Pd4InGaAl4 [C2/m], at 3 GPa by HISS -> mean density of states in a window of roughly ±0.2 eV centred on E_F 0.201 states/eV per atom
BaWAs3 [C2/m] by HSE06 -> mean density of states in a window of roughly ±0.2 eV centred on E_F 0.275 states/eV per atom